Calculated properties

crystal	space group	method	energy above hull [meV/atom]	cohesive energy [eV/atom]	states at Fermi level [per eV per atom]	unenhanced Sommerfeld coefficient [mJ/(mol K²)]	density [g/cm³]	formation energy with spin-orbit coupling [eV/atom]
intermetallic Pd6AgAu5	Cmmm, No. 65	r²SCAN	28	3.80	0.58	16.4	14.72	-0.086
intermetallic WAl3	C2/m, No. 12	r²SCAN	0.0	4.89	0.04	0.36	7.35	-0.182